Computed values

| Crystal | Symmetry | Method | Result |
|---|---|---|---|
| scandium gallium nitride ScGaN2 | P3m1 | GGA-PBEsol | softest optical mode frequency at q = 0 (negative if unstable) 144.8 cm⁻¹; direction-averaged lattice contribution to the thermal conductivity at 300 K 47.60 W m⁻¹ K⁻¹; κ_L (⊥ c, 300 K) 52.74 W m⁻¹ K⁻¹; directionally averaged lattice thermal conductivity at 300 K without isotope scattering 49.00 W m⁻¹ K⁻¹ |
| palladium gold tin antimonide PdAuSnSb | P3m1 | r2SCAN meta-GGA | density of states within about 0.2 eV of the Fermi energy 0.369 states/eV per atom; average band velocity magnitude at E_F 9.091 10⁵ m/s; Voigt–Reuss–Hill shear modulus 29.30 GPa; isotropic Young's modulus in the Voigt–Reuss–Hill (VRH) scheme 80.09 GPa; stiffness matrix element C11 133.6 GPa; stiffness matrix element C12 90.27 GPa |